Calculated properties

* non-crystalline W0.76Zn0.24: r2SCAN (remark: a learned potential made the glass; some cells are partly ordered) DOS(E_F) 0.55 per eV per atom, γ_bare 1.6 ×10⁻⁴ k_B/K per atom
* non-crystalline La0.5Ni0.44P0.06: r2SCAN (remark: a learned potential made the glass) DOS(E_F) 0.78 per eV per atom, γ_bare 2.2 ×10⁻⁴ k_B/K per atom
* non-crystalline Ta0.69Ti0.21Zr0.1: r2SCAN (remark: a learned potential made the glass; some cells are partly ordered) DOS(E_F) 0.99 per eV per atom, γ_bare 2.8 ×10⁻⁴ k_B/K per atom
* non-crystalline Zr-Ni (25 at.% Ni, balance Zr): r2SCAN (remark: a learned potential made the glass) DOS(E_F) 1 per eV per atom, γ_bare 2.9 ×10⁻⁴ k_B/K per atom
* non-crystalline W0.54Ta0.38Ir0.08: r2SCAN (remark: a learned potential made the glass; some cells are partly ordered) DOS(E_F) 0.72 per eV per atom, γ_bare 2.0 ×10⁻⁴ k_B/K per atom
* Eu3Mn2CmO8 in Amm2: r2SCAN+U Fermi-level density of states 0.89 per eV per atom, unenhanced Sommerfeld coefficient γ 2.53 ×10⁻⁴ k_B/K per atom, density 8.60 g/cc, net magnetisation 18.41 μB per formula unit, formation energy with SOC -2.949 eV per atom
* TlSm2 in Pmmn: r2SCAN (remark: 4f levels left out) Fermi-level density of states 0.46 per eV per atom, unenhanced Sommerfeld coefficient γ 3.27 mJ/(mol K²), density 9.40 g/cc, μ_net without 4f moments 0.95 μB per formula unit, N(E_F) with SOC 0.51 per eV per atom
* non-crystalline Mg-Zn (30 at.% Zn, balance Mg): r2SCAN (remark: a learned potential made the glass; some cells are partly ordered) DOS(E_F) 0.35 per eV per atom, γ_bare 0.99 ×10⁻⁴ k_B/K per atom
* non-crystalline Mo0.72Ti0.16Nb0.12: r2SCAN (remark: a learned potential made the glass; some cells are partly ordered) DOS(E_F) 0.90 per eV per atom, γ_bare 2.5 ×10⁻⁴ k_B/K per atom
* amorphous Mg56Cu23P21: r2SCAN (remark: a learned potential made the glass; the alloy has partly unmixed) DOS(E_F) 0.21 per eV per atom, γ_bare 0.58 ×10⁻⁴ k_B/K per atom
* non-crystalline Ni0.59Zr0.34Cu0.07: r2SCAN (remark: a learned potential made the glass) DOS(E_F) 0.70 per eV per atom, γ_bare 1.9 ×10⁻⁴ k_B/K per atom
* amorphous Cu25Nb18.8Ni18.8Ti18.8Zr18.8: r2SCAN (remark: a learned potential made the glass) DOS(E_F) 0.88 per eV per atom, γ_bare 2.5 ×10⁻⁴ k_B/K per atom